With DFT-r2SCAN, we obtain for Tl5YF8 (I-4) an electron mass (in the ab plane) of 2.1 m_e and an electron mass (along c) of 2.8 m_e.

Calculations on Nd₃ReO₇(101) surface (Cmcm, orthorhombic) (terminated by a half-occupied layer of O, with O and O beneath, from the bulk band edges) with DFT-r2SCAN (remark: 4f levels left out) yield a surface ionization energy of 3.86 eV.

With DFT-PBEsol, we obtain for BaBiSe₃ (C2/m, monoclinic) (remark: doubtful) a mean electronic relative permittivity of 12.29 and a long-wavelength refractive index (mean over directions) of 3.506.

Calculations on CdO (P3m1, trigonal) with r2SCAN+SOC (remark: The undoped crystal's own electrons and holes change the coefficient by 10 μV/K or more up to 10¹⁹ per cm³ at 300 K, up to 10²⁰ at 600 K and up to 10²⁰ at 900 K, and the second set's often at heavier doping and lower temperature too. Those values, of which some even have their sign reversed, hang on the gap, and on giving electrons and holes the same relaxation time. r2SCAN usually makes a gap too narrow) yield a undoped Seebeck coefficient (a, 300 K) of -150 μV/K, a undoped Seebeck coefficient (a, 600 K) of -105 μV/K, a undoped Seebeck coefficient (a, 900 K) of -94 μV/K, a undoped Seebeck coefficient (c, 300 K) of -181 μV/K and a undoped Seebeck coefficient (c, 600 K) of -137 μV/K.

Calculations on Sr₅Pd₂Au₂ (Cmce, orthorhombic) with DFT-r2SCAN yield a states at Fermi level with spin-orbit coupling of 0.47 per eV per atom.

With DFT-r2SCAN, we obtain for La₂Mg₃Pd₂Al (Cm, monoclinic) an interband ε2 (0.5 eV) of 73, an interband ε2 (0.75 eV) of 47, an interband ε2 (1 eV) of 31, an interband ε2 (1.25 eV) of 25, an interband ε2 (1.5 eV) of 26 and an interband ε2 (2 eV) of 22.

Calculations on TiCu₂Al (P4/mmm, tetragonal) with HLE17 yield a magnetic moment of 0.36 μB/atom.

Calculations on paramelaconite (Cu₄O₃) (temperature: 300) with Boltzmann equation in r2SCAN+U (remark: without scattering by spins) yield a mean lattice thermal conductivity in r2SCAN+U at 300 K of 13.7 W/(m K), a lattice thermal conductivity in its worst direction at 300 K by the Boltzmann equation in r2SCAN+U of 9.88 W/(m K) and a ratio of the best direction's lattice thermal conductivity to the worst's at 300 K by the Boltzmann equation in r2SCAN+U of 1.59.

Calculations on FeCoPt₆ (P4/mmm, tetragonal) with DFT-r2SCAN yield a nearest neighbours (Co–Pt) of 2.74 Å, a nearest neighbours (Fe–Pt) of 2.74 Å and a nearest neighbours (Pt–Pt) of 2.74 Å.

With r2SCAN+rVV10, we obtain for K₂PbHgI₄ (C2/m, monoclinic) an energy above hull of 64 meV/atom, a cohesive energy of 2.50 eV/atom, a density of 5.11 g/cm³ and a formation energy with spin-orbit coupling of -1.011 eV/atom.

Calculations on Sc₃Ti₄N₈ (R3̄m, rhombohedral) (double counting: following, bands: r2scan, kelvin: 600, wavelength: 5000) with r2SCAN+DMFT at 600 K with no U on the anions yield a paramagnet's gap in DMFT's optics of 0.0 eV, a reflectance at 5000 nm by DMFT of 94 %, an absorption coefficient at 5000 nm by DMFT of 34.6 per μm, a weight of the conductivity under 0.5 eV by DMFT, as a share of the bands' of 97 %, a solar absorptance of a flat surface by DMFT of 66 % and a daylight transmittance of a metal's 10 nm film by DMFT of 55 %.

Calculations on AlSb (P42/mnm) (at 300 K) with r2SCAN+rVV10 yield a median free path (heat carriers) of 100 nm, a median speed (heat carriers) of 2.1 km/s and a median lifetime (heat carriers) of 39 ps.

Calculations on PtOF₂ (Pca2₁, orthorhombic) with DFT-r2SCAN (remark: signs depend on the cell's orientation) yield a second-harmonic coefficient (d31) of -26.4 pm/V, a second-harmonic coefficient (d33) of -5.78 pm/V and a second-harmonic coefficient (d32) of 5.46 pm/V.

With r2SCAN shifted to the HSE06 gap, we obtain for NaRa2ReO6 (Fm-3m) an onset of direct absorption at 10 per μm of 3.89 eV, a direct absorption at 589 nm of 0.00 per μm and an efficiency of an ideal solar cell 0.5 μm thick by direct absorption of 0.8 %.

With DFT-r2SCAN, we obtain for Sc₂WN₄ (Pnma, orthorhombic) a density of 5.99 g/cm³ and a cohesive energy of 6.48 eV/atom.

Calculations on Hf2PS2 (R-3m) with r2SCAN+rVV10 yield a field gradient Vzz (Hf) of -0.57 ×10²¹ V/m², a field gradient's asymmetry (Hf) of 0.00, a quadrupole coupling size (Hf) of 46.3 MHz, a highest NQR line (Hf) of 9.93 MHz, a field gradient Vzz (P) of -1.21 ×10²¹ V/m² and a field gradient's asymmetry (P) of 0.00.

Calculations on melt-quenched amorphous Si₂₃.₄Mg₂₀.₇O₃₃N₂₂.₉ with r2SCAN+rVV10 (remark: a learned potential made the glass; this method failed its lab check; its conductivities tend to be low) yield a Allen-Feldman thermal conductivity at 300 K of 1.20 W/(m K) and a thermal diffusivity at 300 K of 0.524 mm²/s.

With r2SCAN+rVV10, we obtain for Y₂SnSe₄(201̄) surface (C2/m, monoclinic) (Se-terminated, with Y beneath) a surface energy of 0.52 J/m2.

Calculations on a F4̄3m copper(I) chloride (110)/I4̄2d copper gallium diselenide (110) heterostructure with r2SCAN+rVV10 (remark: this method missed its lab check) yield a valence offset (film less substrate) of 0.14 eV and a conduction offset (film less substrate) of 0.46 eV.

With DFT-r2SCAN, we obtain for AgZnAl₁₄ (Amm2, orthorhombic) an absorption of a small sphere in water (400 to 700 nm) of 2.7 μm²/μm³ and an absorption of a small sphere in water (700 to 1350 nm) of 0.90 μm²/μm³.

With rVV10, we obtain for HfSn₂Se₆ (R3̄, rhombohedral) (+2.4% uniaxial strain along [11-20]) a lowest optical phonon at the zone centre (negative if imaginary) of 21.14 cm⁻¹.

Calculations on ordered Ba₀.₅Ca₀.₅AgZn (P3̄m1, trigonal) with DFT-PBEsol yield a lowest optical phonon at the zone centre (negative if imaginary) of 58.66 cm⁻¹.

Calculations on PH2F3 (Cmcm) (at 1.5 GPa) with PBEsol+D3 (remark: without LO-TO splitting) yield a highest zone-center phonon of 2567 cm-1.

With DFT-PBEsol, we obtain for Ca₂Cu₂Ga (C2/c, monoclinic) a volume of 19.9 Å³/atom.